ZrIn2Ga [I4/mmm] | DFT (PBEsol) | cell volume V 160.8 Å³ | number of formula units Z 2
Ca5LaMg4 [P4/mmm] | r2SCAN meta-GGA | cell volume V (Z = 1) 334.2 Å³
Sn3Si5 [P-43m] | vdW-DF-cx | cell volume V (8 atoms) 202.9 Å³
AlIn5P3As3 [Pm] | DFT (PBEsol) | cell volume V (Z = 1) 309.7 Å³
FeGeF7 [P2/m] | r2SCAN+U+rVV10 | cell volume V (Z = 4) 417.6 Å³
Hf2AgAu3 [P4mm] | r2SCAN meta-GGA | cell volume V 110.2 Å³ | number of atoms in the cell 6
Tm6O7Se2 [P-3m1] | r2SCAN meta-GGA | cell volume V 226.3 Å³ | number of formula units Z 1 | volume per atom 15.09 Å³
Ta5MoC5 [P1] | DFT (PBEsol) | cell volume V 128.3 Å³ | number of atoms in the cell 11
Tl3Bi3NpS8 [R-3m] | r2SCAN+rVV10 | cell volume V (hexagonal axes, 45 atoms) 1270 Å³ | volume per atom 28.23 Å³
TiCuAl2 [P4/mmm] | mBEEF | cell volume V 57.41 Å³ | number of formula units Z 1 | volume per atom 14.35 Å³
downeyite (selenious anhydride) | revPBE | cell volume V (Z = 8) 471.8 Å³
ZnIn4As4Te [Cc] | r2SCAN meta-GGA | cell volume V (40 atoms) 1140 Å³ | volume per atom 28.49 Å³
cotunnite-type calcium difluoride | vdW-DF | cell volume V (12 atoms) 158.3 Å³
LaAuSi [Cmcm] | HSE06 hybrid DFT | cell volume V 279.0 Å³ | number of atoms in the cell 12
Au2SnBi [P3m1] | PET-OMat-S (machine-learned potential) | cell volume V (16 atoms) 403.2 Å³
Al2SiO5 [C2/c] | r2SCAN meta-GGA | cell volume V (Z = 4) 289.6 Å³
MoGeSi [I4mm] | DFT (PBE) | cell volume V 87.56 Å³ | number of formula units Z 2
Fe2Co3Au3 [Pmmm] | DFT (PBE) | cell volume V 111.3 Å³ | number of formula units Z 1
Al5As3SeS2 [Pmc2_1] | r2SCAN+rVV10 | cell volume V (22 atoms) 507.5 Å³ | volume per atom 23.07 Å³
In2GaAlAs4 [I-4] | DFT (PBEsol) | cell volume V (16 atoms) 405.6 Å³ | volume per atom 25.35 Å³
In2AsN [P-4m2] | DFT (PBE) | cell volume V 87.92 Å³ | number of formula units Z 1
Ge2MoO7 [Cmmm] | r2SCAN+rVV10 | cell volume V (20 atoms) 227.8 Å³
Cs2KNiF6 [Fm-3m] | r2SCAN meta-GGA (remark: doubtful: the run may have ended in a false, metastable or unconverged electronic or spin state) | cell volume V (40 atoms) 720.3 Å³
MgSrCu2 [P63/mmc] | MS-B86bl | cell volume V 187.6 Å³ | number of formula units Z 2 | volume per atom 23.46 Å³
Sr2SnZrO6 [Fm-3m] | SevenNet-0+D3(BJ) (machine-learned potential) | cell volume V 563.4 Å³ | number of formula units Z 4
HgPtCl5 [C2/c] | r2SCAN+rVV10 | cell volume V (Z = 4) 680.7 Å³
La4Pb3SiO4 [I4mm] | HSE12s+SOC | cell volume V (24 atoms) 556.8 Å³
CsAgHg2Si2Te6 [P-1] | r2SCAN+rVV10 | cell volume V (24 atoms) 849.6 Å³
Ag2ReMoO6 [R-3] | MACE-MPA-0 (machine-learned potential) | cell volume V (hexagonal axes, 30 atoms) 368.6 Å³
Pd3Al5 [R-3m] | r2SCAN meta-GGA | cell volume V (hexagonal axes) 393.8 Å³ | number of atoms in the cell 24
dibarium silicate [Fddd] | AM05 | cell volume V 974.6 Å³ | number of atoms in the cell 56
RuTaO4 [P2/c] | SevenNet-l3i5 (machine-learned potential) | cell volume V (Z = 2) 136.4 Å³